Measured properties

[measured] CuLa3SnSe7 (hexagonal, P63, Z = 2): volume of the unit cell = 624.8 Å³, or 26.03 Å³ per atom